Simulation summary

[DFT-PBEsol] Mg4InGaAs2N8 [Pm]: lowest optical phonon at the zone centre (negative if imaginary) = 107.8 cm⁻¹, mean electronic relative permittivity = 5.316, long-wavelength refractive index (mean over directions) = 2.306
[DFT-PBEsol] RbBeCl3 [Cmc21], +2.4% uniaxial strain along [001]: lowest optical phonon at the zone centre (negative if imaginary) = 34.81 cm⁻¹, mean electronic relative permittivity = 2.549, long-wavelength refractive index (mean over directions) = 1.597
[PET-OMat-S (machine-learned potential)] TiZr4 [I4/m]: lowest optical phonon at the zone centre (negative if imaginary) = 88.18 cm⁻¹
[DFT-PBEsol] orthorhombic intermetallic Ru₂AgCu₃ [Amm2], at 3 gigapascals: lowest optical phonon at the zone centre (negative if imaginary) = 66.27 cm⁻¹
[DFT-r2SCAN] orthorhombic intermetallic PtNi₅ [Cmmm], same cell size and shape as CoNi₅: lowest optical phonon at the zone centre (negative if imaginary) = 160.8 cm⁻¹
[optB86b-vdW] cubic platinum silicide PtSi₂ [Fm-3m]: lowest optical phonon at the zone centre (negative if imaginary) = 246.9 cm⁻¹
[DFT-r2SCAN] trigonal MoMn₃Ge₂C₂ [P3m1]: lowest optical phonon at the zone centre (negative if imaginary) = 91.00 cm⁻¹
[DFT-HSE06] orthorhombic radium aluminum indium telluride RaAlInTe₄ [I222], -1.2% axial strain in the [100] direction: lowest optical phonon at the zone centre (negative if imaginary) = 24.05 cm⁻¹
[DFT-r2SCAN] tetragonal gold mercury gallium sulfide AuHg₂GaS₄ [I-42m]: lowest optical phonon at the zone centre (negative if imaginary) = -30.57 cm⁻¹
[PET-OMat-S (machine-learned potential)] Co4Ti3Mn [Im-3m]: lowest optical phonon at the zone centre (negative if imaginary) = 127.5 cm⁻¹
[DFT-PBEsol] Zn6TeS4Se [Cm]: lowest optical phonon at the zone centre (negative if imaginary) = 58.10 cm⁻¹, mean electronic relative permittivity = 6.771, long-wavelength refractive index (mean over directions) = 2.602
[DFT-PBEsol] tetragonal BVO₄ [I-4]: lowest optical phonon at the zone centre (negative if imaginary) = 76.50 cm⁻¹
[DFT-r2SCAN] hexagonal strontium nickel phosphide SrNiP [P-6m2], same cell size and shape as SrPtP: lowest optical phonon at the zone centre (negative if imaginary) = 112.7 cm⁻¹
[SevenNet-0 (machine-learned potential)] tetragonal Cs₂Li₂SeTe [P4mm]: lowest optical phonon at the zone centre (negative if imaginary) = 46.35 cm⁻¹
[DFT-PBEsol] hexagonal potassium niobium selenide KNbSe₂ [P6₃/mmc]: lowest optical phonon at the zone centre (negative if imaginary) = 39.95 cm⁻¹, mean lattice thermal conductivity at 300 K = 7.246 W/(m K), lattice thermal conductivity across the c axis at 300 K = 8.756 W/(m K), lattice thermal conductivity along the c axis at 300 K = 4.226 W/(m K), mean lattice thermal conductivity at 300 K with a single isotope of each element = 7.466 W/(m K)
[MACE-MPA-0 (machine-learned potential)] rhombohedral MgHg₃S₂Se₂ [R3m]: lowest optical phonon at the zone centre (negative if imaginary) = 17.19 cm⁻¹
[DFT-r2SCAN] monoclinic KNa₂TlBrCl₃ [Pm]: lowest optical phonon at the zone centre (negative if imaginary) = 46.83 cm⁻¹
[DFT-PBEsol] tetragonal nickel gallium aluminum silicide Ni₆Ga₄AlSi [I4/mmm]: lowest optical phonon at the zone centre (negative if imaginary) = 94.46 cm⁻¹
[DFT-PBEsol] hexagonal Al₃NP₂ [P6₃mc], at 7.5 gigapascals: lowest optical phonon at the zone centre (negative if imaginary) = 44.79 cm⁻¹
[DFT-r2SCAN] rhombohedral Ga₅P₂As₂Sb [R3m], at 1.5 gigapascals: lowest optical phonon at the zone centre (negative if imaginary) = 40.52 cm⁻¹
[DFT-PBEsol] tetragonal TiNbCN [I-4m2]: lowest optical phonon at the zone centre (negative if imaginary) = 174.8 cm⁻¹
[HISS] HfRuVSi2 [I-4m2] (remark: doubtful): lowest optical phonon at the zone centre (negative if imaginary) = 124.1 cm⁻¹
[DFT-HSE06] δ′-niobium(III) nitride [P6₃/mmc], +1% equibiaxial strain in (11-20), other strain components zero: lowest optical phonon at the zone centre (negative if imaginary) = 171.1 cm⁻¹
[MACE-MPA-0 (machine-learned potential)] cubic gadolinium gallium oxide Gd₃GaO [Pm-3m] (remark: not the ground state): lowest optical phonon at the zone centre (negative if imaginary) = 78.61 cm⁻¹
[GAM] tetragonal intermetallic SrMgPt₂Sn [I-4m2]: lowest optical phonon at the zone centre (negative if imaginary) = 72.47 cm⁻¹
[DFT-PBEsol] trigonal ordered Cs₀.₅Na₂.₅Bi [P3m1]: lowest optical phonon at the zone centre (negative if imaginary) = 25.16 cm⁻¹
[DFT-PBEsol] tetragonal ordered Mg₀.₆Zn₀.₄O [I4/mmm], at 6 gigapascals: lowest optical phonon at the zone centre (negative if imaginary) = 113.2 cm⁻¹, mean lattice thermal conductivity at 300 K = 17.73 W/(m K), lattice thermal conductivity across the c axis at 300 K = 19.80 W/(m K), mean lattice thermal conductivity at 300 K with a single isotope of each element = 18.28 W/(m K)
[rVV10] rhombohedral sodium platinum iodide Na₂PtI₆ [R-3], +3% axial strain in the [11-20] direction: lowest optical phonon at the zone centre (negative if imaginary) = 36.79 cm⁻¹
[DFT-PBEsol] CsNaCdTe2 [I-4m2]: lowest optical phonon at the zone centre (negative if imaginary) = 44.26 cm⁻¹
[PET-OMAD-S (machine-learned potential)] orthorhombic Sc₃Sb₂S [Immm], same cell size and shape as Sc₃As₂S: lowest optical phonon at the zone centre (negative if imaginary) = 46.00 cm⁻¹
[vdW-DF2] tetragonal intermetallic Ba₂Mg [I4/mmm]: lowest optical phonon at the zone centre (negative if imaginary) = 54.82 cm⁻¹
[DFT-r2SCAN] trigonal intermetallic SrMgCu₂Zn₂ [P-3m1], same cell size and shape as SrMgAu₂Zn₂: lowest optical phonon at the zone centre (negative if imaginary) = 68.04 cm⁻¹